1. Ba2Ca2SbTe2Cl (space group I4/mmm): PBEsol (remark: doubtful: the cell and its end members may not have kept one structure) energy of mixing from Ba4SbTe2Cl and Ca4SbTe2Cl in the I4/mmm structure 50.34 meV/atom